BaCoO₆Se₂ (Pnma, #62) was studied in r²SCAN+U and HSE06, where its maximum polar LO phonon wavenumber equals 828 cm^-1.
Within r²SCAN and r²SCAN+rVV10, Sn2Sb2Te5 (P-3m1) is found to have a maximum polar LO phonon wavenumber of 161 cm^-1.
xenotime YPO4 (I41/amd) was studied in r2SCAN, where its maximum polar LO phonon wavenumber equals 1184 cm^-1.
Within r2SCAN, Ag₃F₃O₃W (R3, #146) is found to have a maximum polar LO phonon wavenumber of 894 cm^-1.
Within r2SCAN, Sc₂Se₃ (C2/m, #12) is found to have a maximum polar LO phonon wavenumber of 312 cm^-1.
GaTiSbO6 (P42nm) was studied in r2SCAN, where its maximum polar LO phonon wavenumber equals 794 cm^-1.
Within r2SCAN, BaGeO₆Te (P6̄c2, #188) is found to have a maximum polar LO phonon wavenumber of 734 cm^-1.
Within r²SCAN and r²SCAN+rVV10, orthorhombic K₃S₄Sb is found to have a maximum polar LO phonon wavenumber of 388 cm^-1.
Within r²SCAN and r²SCAN+rVV10, AgLaSrTe₃ (Cmcm, #63) is found to have a maximum polar LO phonon wavenumber of 164 cm^-1.
Within r²SCAN and r²SCAN+rVV10, C₇H₃N₂O₆Rb (C2/c, #15) is found to have a maximum polar LO phonon wavenumber of 3220 cm^-1.
Within r2SCAN, olivine-type Cl₄Li₂Zn is found to have a maximum polar LO phonon wavenumber of 370 cm^-1.
Within r2SCAN, Ca2MgAsP (Cmc21) is found to have a maximum polar LO phonon wavenumber of 389 cm^-1.
La2CoFeO6 (R-3) was studied in r²SCAN+U and HSE06, where its maximum polar LO phonon wavenumber equals 689 cm^-1.
Within r²SCAN and PBEsol+U, AlFeS₇Sm₃ (P6₃, #173) is found to have a maximum polar LO phonon wavenumber of 493 cm^-1.
F₂OSi (Pbcm, #57) was studied in r²SCAN and r²SCAN+rVV10, where its maximum polar LO phonon wavenumber equals 1290 cm^-1.
AlF₅K₂ (P4/mmm, #123) was studied in r2SCAN, where its maximum polar LO phonon wavenumber equals 702 cm^-1.